Computed values

* LaAu$_4$Ag$_2$ (space group I4/mmm): vdW-DF calculated E$_g$ 0.0 eV
* In$_2$Si$_2$O$_7$ (space group C2/m): PBE0 calculated E$_g$ 5.5 eV
* Ac$_2$SiI$_2$ (space group R$\bar{3}$m): hybrid DFT (HSE06) calculated E$_g$ 0.8 eV
* Li$_2$Pb$_2$O$_3$ (space group P2$_1$/c): r2SCAN+rVV10 calculated E$_g$ 2.3 eV